Simulation summary

We ran PW91 on D03 Fe$_3$Ge and found that its net moment m per formula unit is 5.16 μB. We ran r2SCAN+U on In2MoSbO8 (space group Cmmm) and found that its magnetic moment per formula unit is 0.00 μB. We ran DFT (PBEsol) on orthorhombic Ni$_5$AuInCo (space group Immm) (remark: another spin order may be lower) and found that its magnetic moment is 3.71 μB/formula unit. We ran r2SCAN meta-GGA on triclinic NaW$_5$ReAsTe$_7$ (space group P1) and found that its total spin moment per formula unit is 0.00 μB.